Cs2SnVCl6 [Fm-3m] was studied in r2SCAN+U+rVV10, where its splitting between the top valence band and the next same-spin band equals 0.00 eV.